r2SCAN gives LiCa2TcN4 in Pmn21 a volume of the unit cell (Z = 2) of 245.6 Å³. r2SCAN gives monoclinic Cs₂PtIClBr₂ in Pm a volume of the conventional unit cell (Z = 1) of 298.4 Å³. r2SCAN gives cubic AuZnAs in F-43m a volume of the conventional unit cell of 232.7 Å³ and a number of atoms in the cell of 12. r2SCAN gives C15 TaV₂ a conventional cell volume (Z = 8) of 357.8 Å³ and a volume per atom of 14.91 Å³. GFN1-xTB (tight binding) predicts that trigonal NbMoS₂Se₂ in P3m1 has a volume of the unit cell of 105.9 Å³, a number of atoms in the cell of 6 and a volume per atom of 17.64 Å³. HSE06 gives rutile titanium(IV) oxide a unit cell volume of 61.91 Å³ and a number of atoms in the cell of 6. r2SCAN gives wurtzite LiBr in P63mc a unit-cell volume of 100.1 Å³ and a number of atoms in the cell of 4. SevenNet-0 (machine-learned potential) gives monoclinic MgPb₄S₃Se₂ in Cm a cell volume (Z = 2) of 530.6 Å³. r2SCAN gives rhombohedral BiMg₂SbO₆ in R3 a volume of the unit cell (hexagonal axes) of 358.5 Å³ and a number of formula units Z of 3. r2SCAN+rVV10 gives rhombohedral SrLa₆OsBr₁₂ in R-3 a unit-cell volume (hexagonal axes) of 2210 Å³ and a number of atoms in the cell of 60. HSE06+D3 gives orthorhombic lanthanum rhodium oxide in Pnma a cell volume (Z = 4) of 241.0 Å³. PBEsol gives cubic Ti₃Mo in Fm-3m a unit cell volume of 255.2 Å³, a number of atoms in the cell of 16 and a volume per atom of 15.95 Å³. PET-OMat-S (machine-learned potential) predicts that Ni3B2 in Imma has a volume of the conventional unit cell of 188.0 Å³ and a number of atoms in the cell of 20. revTPSS predicts that Os in P63/mmc has a unit cell volume (2 atoms) of 27.71 Å³. SevenNet-l3i5 (machine-learned potential) predicts that monoclinic SbP₅ in P2₁/m has a unit-cell volume (12 atoms) of 265.8 Å³. r2SCANh predicts that Bi7Ga16TaS32 in I4 has a unit-cell volume of 2760 Å³ and a number of atoms in the cell of 112. PBEsol predicts that trigonal TiSi₅C₆ in P3m1 has a conventional cell volume of 129.2 Å³, a number of formula units Z of 1 and a volume per atom of 10.76 Å³. PET-MAD-S 1.6 (machine-learned potential) gives Ge7C in Amm2 a volume of the conventional unit cell (Z = 2) of 317.7 Å³. r2SCAN gives tetragonal CaNi₂SiP in I4mm a unit-cell volume of 145.4 Å³ and a number of atoms in the cell of 10. r2SCAN gives tetragonal BaCaZrTiO₆ in P4mm a cell volume (10 atoms) of 135.7 Å³. rVV10 gives Tl3AsSe3 in R3m a conventional cell volume (hexagonal axes, Z = 3) of 635.7 Å³ and a volume per atom of 30.27 Å³. r2SCAN+D4 gives monoclinic NbI₃Br₂ in C2/m a conventional cell volume (24 atoms) of 886.8 Å³ and a volume per atom of 36.95 Å³. LDA predicts that trigonal Al₃PAsSb in P3m1 has a volume of the unit cell (Z = 1) of 140.7 Å³. PET-OMAD-S (machine-learned potential) predicts that cubic ScRh₃ in Pm-3m has a cell volume (4 atoms) of 57.90 Å³ and a volume per atom of 14.47 Å³. PBEsol gives phi-AgIn₂ a unit-cell volume (Z = 4) of 261.3 Å³ and a volume per atom of 21.78 Å³. PBEsol predicts that Pt2NiSi3 in R3m has a volume of the unit cell (hexagonal axes, Z = 3) of 273.8 Å³. LDA gives scheelite-type europium(II) tungstate a unit cell volume (24 atoms) of 312.5 Å³. r2SCAN predicts that hexagonal Zr₅Co₁₉P₁₂ in P-62m has a cell volume (Z = 1) of 428.4 Å³ and a volume per atom of 11.90 Å³. HISS predicts that orthorhombic strontium tin oxide in Cmcm has a cell volume (Z = 4) of 259.0 Å³ and a volume per atom of 12.95 Å³. r2SCAN gives orthorhombic HfTi₂TaSi₄ in Pmmm a volume of the conventional unit cell of 124.7 Å³ and a number of formula units Z of 1. SevenNet-0 (machine-learned potential) predicts that tetragonal CdZn₄S₄Se in I-4m2 has a unit-cell volume of 440.5 Å³, a number of formula units Z of 2 and a volume per atom of 22.02 Å³. r2SCAN+U gives monoclinic NiGaO₃ in P2₁/c a volume of the conventional unit cell of 185.0 Å³ and a number of formula units Z of 4.